Calculated properties

crystal  space group  case  theory  remark  result
Al₃O₃N  R3̄m  -  r2SCAN meta-GGA  -  bulk modulus 234 GPa
Zr2Cu2SiGeP2  P-4m2  1 + 1 superlattice  HSE06 hybrid DFT  doubtful: it includes the strain energy of another functional's geometry  energy of formation -0.80 eV/atom